crystal; symmetry; theory; remark; result
B4CaO12Ti3; C2, #5; r2SCAN+U shifted to the HSE06 gap; -; "calculated onset above band gap 0.00 eV; onset of direct absorption at 10 per μm 1.62 eV; direct absorption at 589 nm 0.00 per μm; efficiency of an ideal solar cell 0.5 μm thick by direct absorption 10.7 %"
Sr3SnAt2; Immm; r2SCAN shifted to the HSE06 gap+SOC; -; "calculated onset above band gap 0.18 eV; onset of direct absorption at 10 per μm 1.32 eV; direct absorption at 589 nm 35 per μm; efficiency of an ideal solar cell 0.5 μm thick by direct absorption 4.8 %"
C26H24N2O6; P-1, #2; r2SCAN+rVV10 shifted to the HSE06 gap; -; "calculated onset above band gap 0.34 eV; onset of direct absorption at 10 per μm 3.48 eV; direct absorption at 589 nm 0.00 per μm; efficiency of an ideal solar cell 0.5 μm thick by direct absorption 3.5 %"
GeNpS4Tl2; P2/m, #10; r2SCAN+rVV10 shifted to the HSE06 gap; -; "calculated onset above band gap 0.36 eV; onset of direct absorption at 10 per μm 2.61 eV; direct absorption at 589 nm 5.1 per μm; efficiency of an ideal solar cell 0.5 μm thick by direct absorption 22.3 %"
Tl3MoBr7; Cm; r2SCAN+U+rVV10 shifted to the HSE06 gap; -; "calculated onset above band gap 0.04 eV; onset of direct absorption at 10 per μm 0.65 eV; direct absorption at 589 nm 7.6 per μm; efficiency of an ideal solar cell 0.5 μm thick by direct absorption 2.8 %"
AuF8Pd2; C2/m, #12; r2SCAN shifted to the HSE06 gap; -; "calculated onset above band gap 0.05 eV; onset of direct absorption at 10 per μm 2.14 eV; direct absorption at 589 nm 0.00 per μm; efficiency of an ideal solar cell 0.5 μm thick by direct absorption 19.8 %"
Ca2CeN4Th; P2/m, #10; r2SCAN shifted to the HSE06 gap; -; "calculated onset above band gap 0.01 eV; onset of direct absorption at 10 per μm 2.49 eV; direct absorption at 589 nm 0.00 per μm; efficiency of an ideal solar cell 0.5 μm thick by direct absorption 18.1 %"
Bi4MgO28P8; P1, #1; r2SCAN shifted to the HSE06 gap; -; "calculated onset above band gap 0.04 eV; onset of direct absorption at 10 per μm 3.51 eV; direct absorption at 589 nm 2.9 per μm; efficiency of an ideal solar cell 0.5 μm thick by direct absorption 24.8 %"
BeTe2Zn; Cm, #8; r2SCAN+rVV10 shifted to the HSE06 gap; -; "calculated onset above band gap 0.53 eV; onset of direct absorption at 10 per μm 3.86 eV; direct absorption at 589 nm 0.00 per μm; efficiency of an ideal solar cell 0.5 μm thick by direct absorption 3.4 %"
Pr2S5Zr; Pnma, #62; r2SCAN shifted to the HSE06 gap; 4f levels left out; "calculated onset above band gap 0.60 eV; onset of direct absorption at 10 per μm 3.00 eV; direct absorption at 589 nm 0.075 per μm; efficiency of an ideal solar cell 0.5 μm thick by direct absorption 11.5 %"
As4BaMg5; P-3m1, #164; r2SCAN shifted to the HSE06 gap; -; "calculated onset above band gap 0.56 eV; onset of direct absorption at 10 per μm 2.26 eV; direct absorption at 589 nm 2.9 per μm; efficiency of an ideal solar cell 0.5 μm thick by direct absorption 17.3 %"
La2Bi7O14; P1; r2SCAN shifted to the HSE06 gap; -; "calculated onset above band gap 0.13 eV; onset of direct absorption at 10 per μm 1.28 eV; direct absorption at 589 nm 4.9 per μm; efficiency of an ideal solar cell 0.5 μm thick by direct absorption 27.8 %"
CuNaPS4; I4/mcm, #140; r2SCAN shifted to the HSE06 gap; -; "calculated onset above band gap 0.11 eV; onset of direct absorption at 10 per μm 1.83 eV; direct absorption at 589 nm 55 per μm; efficiency of an ideal solar cell 0.5 μm thick by direct absorption 19.5 %"
FeIrO6Sr; P312, #149; r2SCAN+U shifted to the HSE06 gap; -; "calculated onset above band gap 0.06 eV; onset of direct absorption at 10 per μm 1.88 eV; direct absorption at 589 nm 25 per μm; efficiency of an ideal solar cell 0.5 μm thick by direct absorption 25.4 %"
IOTl3; P63/mmc, #194; r2SCAN+rVV10 shifted to the HSE06 gap; -; "calculated onset above band gap 0.06 eV; onset of direct absorption at 10 per μm 2.58 eV; direct absorption at 589 nm 3.2 per μm; efficiency of an ideal solar cell 0.5 μm thick by direct absorption 24.3 %"
CsCuTeBr6; C2; r2SCAN+rVV10 shifted to the HSE06 gap; -; "calculated onset above band gap 0.05 eV; onset of direct absorption at 10 per μm 2.33 eV; direct absorption at 589 nm 0.00 per μm; efficiency of an ideal solar cell 0.5 μm thick by direct absorption 16.8 %"
Ba4O12Ti3U; I4/mmm, #139; r2SCAN+U shifted to the HSE06 gap; -; "calculated onset above band gap 0.28 eV; direct absorption at 589 nm 9.8 per μm; efficiency of an ideal solar cell 0.5 μm thick by direct absorption 22.4 %"
NbO4V; C2, #5; r2SCAN+U shifted to the HSE06 gap; -; "calculated onset above band gap 0.01 eV; onset of direct absorption at 10 per μm 2.50 eV; direct absorption at 589 nm 4.5 per μm; efficiency of an ideal solar cell 0.5 μm thick by direct absorption 27.6 %"
RbS4TlY2; P-6m2, #187; r2SCAN shifted to the HSE06 gap+SOC; -; "calculated onset above band gap 1.09 eV; onset of direct absorption at 10 per μm 3.78 eV; direct absorption at 589 nm 0.00 per μm; efficiency of an ideal solar cell 0.5 μm thick by direct absorption 0.5 %"
CsNbSe3; Cmc21; r2SCAN+rVV10 shifted to the HSE06 gap; -; "calculated onset above band gap 0.85 eV; onset of direct absorption at 10 per μm 1.55 eV; efficiency of an ideal solar cell 0.5 μm thick by direct absorption 9.2 %"
Bi2Li4Ra; R-3m, #166; r2SCAN+rVV10 shifted to the HSE06 gap; -; "calculated onset above band gap 0.38 eV; onset of direct absorption at 10 per μm 1.78 eV; direct absorption at 589 nm 25 per μm; efficiency of an ideal solar cell 0.5 μm thick by direct absorption 21.9 %"
Cr2HfNa2S6; C2/m, #12; r2SCAN shifted to the HSE06 gap; -; "calculated onset above band gap 0.12 eV; onset of direct absorption at 10 per μm 2.84 eV; direct absorption at 589 nm 0.00 per μm; efficiency of an ideal solar cell 0.5 μm thick by direct absorption 8.4 %"
GeMn2Se4; I-4, #82; r2SCAN+rVV10 shifted to the HSE06 gap; -; "calculated onset above band gap 0.19 eV; onset of direct absorption at 10 per μm 2.84 eV; direct absorption at 589 nm 0.00 per μm; efficiency of an ideal solar cell 0.5 μm thick by direct absorption 15.4 %"
RbSbSn; R3m, #160; r2SCAN+rVV10 shifted to the HSE06 gap; -; "calculated onset above band gap 0.53 eV; onset of direct absorption at 10 per μm 1.91 eV; direct absorption at 589 nm 20 per μm; efficiency of an ideal solar cell 0.5 μm thick by direct absorption 20.5 %"